Computed values

Compound; Symmetry; Case; Functional; Minimum direct G0W0 band gap (HSE06 starting point) [eV]; G0W0 offset of the lowest direct gap above the band gap (HSE06 starting point) [eV]
ThAgAsO; P4/nmm; start: HSE06; G₀W₀@HSE06; 0.88; 0.32
monoclinic In₅P₃S₃; Cm; -; G₀W₀@HSE06; 2.13; 0.00